Calculated properties

Calculations on BaMg2Zn2 [C2/m] with BEEF-vdW yield a unit cell volume (10 atoms) of 276.8 Å³.
With DFT (LDA), we obtain for CdMg2ZnTe4 [Pm] a unit cell volume of 253.7 Å³, a number of atoms in the cell of 8 and a volume per atom of 31.71 Å³.
With DFT-PBEsol, we obtain for Mg<sub>2</sub>CdTe<sub>3</sub> [Cc] a unit cell volume (Z = 4) of 806.8 Å³.
With DFT-r2SCAN, we obtain for ZnCu<sub>2</sub>SiO<sub>4</sub> [C2/m] a unit cell volume (Z = 2) of 166.3 Å³.